First-principles data

Mg2TiGa in P4/mmm
functional: PBEsol
lowest optical-branch frequency at the BZ center (negative for an imaginary mode): 163.1 cm^-1
basal-plane ρe-ph at 300 K: 16.98 micro-ohm cm
c-axis electron-phonon resistivity at 300 K: 21.33 micro-ohm cm
e-ph coupling constant: 0.180
electronic mean free path at T = 300 K: 9.330 nm

LuCu4In in No. 216
functional: PET-OMat-S (machine-learned potential)
lowest optical-branch frequency at the BZ center (negative for an imaginary mode): 107.3 cm^-1

Mn2W in C2/m
functional: PET-OMat-S (machine-learned potential)
lowest optical-branch frequency at the BZ center (negative for an imaginary mode): 121.6 cm^-1

ZnSnF6 in No. 225
functional: LDA
lowest optical-branch frequency at the BZ center (negative for an imaginary mode): -100.0 cm^-1

YAgS2 in No. 113
functional: r2SCAN
lowest optical-branch frequency at the BZ center (negative for an imaginary mode): 37.84 cm^-1
direction-averaged lattice contribution to the thermal conductivity at 300 K: 2.087 W m⁻¹ K⁻¹
lattice thermal conductivity perpendicular to the c axis at 300 K: 2.064 W m⁻¹ K⁻¹
phonon thermal conductivity along the c-axis at 300 K: 2.133 W m⁻¹ K⁻¹
average lattice thermal conductivity of the isotopically pure crystal at 300 K: 2.091 W m⁻¹ K⁻¹

Cu2CdSnSe3Te in Cm, -0.5% biaxial strain in the (010) plane
functional: r2SCAN
lowest optical-branch frequency at the BZ center (negative for an imaginary mode): 46.15 cm^-1

PbTe2 in No. 140
functional: LDA
lowest optical-branch frequency at the BZ center (negative for an imaginary mode): -27.41 cm^-1

KLiMgO2 in No. 12
functional: MACE-MPA-0 (machine-learned potential)
lowest optical-branch frequency at the BZ center (negative for an imaginary mode): 47.46 cm^-1

V2PdAg in No. 123
functional: PBEsol
lowest optical-branch frequency at the BZ center (negative for an imaginary mode): 82.96 cm^-1

BaHfBi2 in No. 166, -1% biaxial strain in the (0001) plane
functional: PET-OMat-S (machine-learned potential)
lowest optical-branch frequency at the BZ center (negative for an imaginary mode): 70.27 cm^-1

Zr2InN in No. 166, on the lattice of Ti2InN
functional: r2SCAN
lowest optical-branch frequency at the BZ center (negative for an imaginary mode): 124.9 cm^-1
basal-plane ρe-ph at 300 K: 13.51 micro-ohm cm
c-axis electron-phonon resistivity at 300 K: 17.03 micro-ohm cm
e-ph coupling constant: 0.271
electronic mean free path at T = 300 K: 12.53 nm

Ta3TiCN3 in No. 99
functional: PBEsol
lowest optical-branch frequency at the BZ center (negative for an imaginary mode): 82.27 cm^-1

K2S2O5 in No. 11, -2.25% biaxial strain in the (001) plane
functional: SOGGA
lowest optical-branch frequency at the BZ center (negative for an imaginary mode): 50.50 cm^-1

CdCrF6 in No. 148, on the lattice of ZnCrF6
functional: HSE06
lowest optical-branch frequency at the BZ center (negative for an imaginary mode): 124.6 cm^-1

1T-TaSe2, -1.6% uniaxial strain along [11-20]
functional: rev-vdW-DF2
lowest optical-branch frequency at the BZ center (negative for an imaginary mode): 150.9 cm^-1

GaPbO3 in No. 162
functional: r2SCAN
lowest optical-branch frequency at the BZ center (negative for an imaginary mode): 53.93 cm^-1